At the DFT (r2SCAN) level, rhombohedral Ca4AgCd3 in No. 166 shows a wavelength at the reflectance minimum of 610 nm and a reflectance R(λ_dip) of 38 %.

At the DFT (r2SCAN) level, Mo2GaB in P63/mmc shows a wavelength at the reflectance minimum of 580 nm and a reflectance R(λ_dip) of 42 %.

At the r2SCAN+rVV10 level, rhombohedral LaYTe2 in No. 160 shows a wavelength at the reflectance minimum of 460 nm and a reflectance R(λ_dip) of 16 %.

According to DFT (r2SCAN), tetragonal MnHfN2 in No. 141 has a wavelength at the reflectance minimum of 700 nm and a reflectance R(λ_dip) of 15 %.

According to DFT (r2SCAN), orthorhombic YMgGa3 in No. 63 has a wavelength at the reflectance minimum of 520 nm and a reflectance R(λ_dip) of 44 %.

At the DFT (r2SCAN) level, tetragonal Zr3Pt12Ga in No. 123 shows a wavelength at the reflectance minimum of 550 nm and a reflectance R(λ_dip) of 55 %.

According to r2SCAN+rVV10, tetragonal BaTaP in No. 129 has a wavelength at the reflectance minimum of 630 nm and a reflectance R(λ_dip) of 32 %.

According to DFT (r2SCAN), ThCr2Si2-type BaRu2As2 has a wavelength at the reflectance minimum of 490 nm and a reflectance R(λ_dip) of 41 %.

At the DFT (r2SCAN) level, Sc3Zn4Ge4 in C2/m shows a wavelength at the reflectance minimum of 610 nm and a reflectance R(λ_dip) of 52 %.

According to DFT (r2SCAN), orthorhombic La5CoGa2 in No. 55 has a wavelength at the reflectance minimum of 610 nm and a reflectance R(λ_dip) of 55 %.

According to DFT (r2SCAN), Er3Cu4Sn4 in C2/m has a wavelength at the reflectance minimum of 600 nm and a reflectance R(λ_dip) of 47 %.

At the DFT (r2SCAN) level, PdCuAl3 in P3m1 shows a wavelength at the reflectance minimum of 720 nm and a reflectance R(λ_dip) of 45 %.

At the DFT (r2SCAN) level, antiperovskite Fe3SnN in Pm-3m shows a wavelength at the reflectance minimum of 610 nm and a reflectance R(λ_dip) of 50 %.

At the DFT (r2SCAN) level, Y4IrAg in F-43m shows a wavelength at the reflectance minimum of 650 nm and a reflectance R(λ_dip) of 51 %.

At the DFT (r2SCAN) level, cubic Sc3NbO in No. 221 shows a wavelength at the reflectance minimum of 620 nm and a reflectance R(λ_dip) of 50 %.

According to DFT (r2SCAN), Ba2AgZn4Ga3 in P-4m2 has a wavelength at the reflectance minimum of 720 nm and a reflectance R(λ_dip) of 58 %.

At the r2SCAN+rVV10 level, orthorhombic Cu2At3 in No. 44 shows a wavelength at the reflectance minimum of 740 nm and a reflectance R(λ_dip) of 3 %.

According to DFT (r2SCAN), tetragonal Y4Mg3 in No. 139 has a wavelength at the reflectance minimum of 630 nm and a reflectance R(λ_dip) of 54 %.

At the DFT (r2SCAN) level, tetragonal Sc2HfZrO in No. 123 shows a wavelength at the reflectance minimum of 420 nm and a reflectance R(λ_dip) of 50 %.

At the DFT (r2SCAN) level, MgHfZr2 in R-3m shows a wavelength at the reflectance minimum of 410 nm and a reflectance R(λ_dip) of 53 %.

According to DFT (r2SCAN), Zn6GaAl12 in R-3 has a wavelength at the reflectance minimum of 700 nm and a reflectance R(λ_dip) of 79 %.

According to DFT (r2SCAN), rhombohedral Hf2AuZn16 in No. 160 has a wavelength at the reflectance minimum of 720 nm and a reflectance R(λ_dip) of 54 %.

At the DFT (r2SCAN) level, tetragonal MgZr3 in No. 139 shows a wavelength at the reflectance minimum of 440 nm and a reflectance R(λ_dip) of 54 %.

At the DFT (r2SCAN) level, monoclinic Sr3Pt2Ga4 in No. 12 shows a wavelength at the reflectance minimum of 720 nm and a reflectance R(λ_dip) of 58 %.